Simulation summary

Q: What does r2SCAN+rVV10 give for MgBeF4 [Cmcm]?
A: The magnetic moment is 0.00 μB per formula unit.